| Crystal | Space group | System | Theory | Remark | Result | measured |
|---|---|---|---|---|---|---|
| monoclinic Ba5SnTe6 | C2/m, monoclinic | interstitial Ba (Ba_i) | r²SCAN+rVV10 with HSE06 band edges | further charges may be stable | unpaired electrons (charge +2) 0.00; unpaired electrons (charge +1) 1; unpaired electrons (charge 0) 0.00 | - |
| triclinic MgIn3Ga | P-1, triclinic | - | r²SCAN | - | mean Bader basin volume (Mg) 8.0 Å³; mean Bader basin volume (In) 28.1 Å³; mean Bader basin volume (Ga) 24.7 Å³ | - |
| rock-salt zinc monoxide | Fm-3m, cubic | [001] axis strained uniaxially by +0.75% | HSE06 | - | calculated band gap 2.61 eV | unstrained ZnO (phase not stated): band gap = 3.37 eV (bulk literature value) |
| monoclinic C9H13NOS2 | P2_1/m, monoclinic | - | r²SCAN | - | r2SCAN gap without the coupling 2.96 eV | - |
| trigonal GaAl2P3 | P3m1, trigonal | (0001) plane strained biaxially by -2.4% | PBEsol | without LO-TO splitting | highest zone-center phonon 456 cm-1 | - |
| orthorhombic TaNb3AsBi3 | Pmm2, orthorhombic | [010] axis strained uniaxially by +1.2% | MACE-MPA-0 (machine-learned potential) | without LO-TO splitting | highest zone-center phonon 198 cm-1 | - |
| tetragonal Mg5Rh2AgIn2 | P4/mbm, tetragonal | - | r²SCAN | - | interband ε2 (3 eV) 11; interband ε2 (5 eV) 3.8 | - |
| orthorhombic Ni4Pd2Pt | Cmmm, orthorhombic | - | r²SCAN | - | permittivity at 633 nm (ε1) -16; permittivity at 633 nm (ε2) 18 | - |